Formula, Symmetry, Functional, CIE L*, CIELAB a*, Colour coordinate b*, Chroma in the CIE L*a*b* colour space
trigonal Mg2Pd3In intermetallic, P-3m1, r2SCAN, 82, 5, 21, 21
monoclinic Rh2Zn intermetallic, C2/m, r2SCAN, 86, 0.00, 2, 2
orthorhombic Ba2Mg5Zn5 intermetallic, Pmmm, r2SCAN, 84, 1, 0.00, 1
hexagonal Er5Tl3 intermetallic, P6_3/mcm, r2SCAN, 78, -4, 9, 10
La2Zn3Al5, Ibam, r2SCAN, 81, 2, -1, 2
orthorhombic SrCoGa4 intermetallic, Pmma, r2SCAN, 80, 0.00, 0.00, 1
orthorhombic zirconium titanium sulfide (ZrTi2S), Pnma, r2SCAN, 79, 1, 0.00, 1
orthorhombic lanthanum yttrium phosphide (LaY3P4), Cmmm, r2SCAN, 65, 2, 0.00, 2
hexagonal LaPt2Au3 intermetallic, P6/mmm, r2SCAN, 81, -1, 3, 3
tetragonal calcium iridium silicide (CaIrSi3), I4mm, r2SCAN, 79, 3, 5, 5
orthorhombic ZrTi5Fe6 intermetallic, Cmmm, r2SCAN, 81, 1, -1, 1
tetragonal strontium rhodium platinum antimonide (Sr2Rh3PtSb4), P-4m2, r2SCAN, 73, 0.00, 11, 11
orthorhombic scandium zinc selenide (Sc2ZnSe), Cmcm, r2SCAN, 69, 6, 12, 13
Ta2Al4C5, R-3m, r2SCAN, 63, 0.00, -9, 9
rock-salt neodymium monoselenide, -, r²SCAN+rVV10, 81, 1, 70, 70
tetragonal ScMgZrZn intermetallic, P4mm, r2SCAN, 80, 3, 1, 3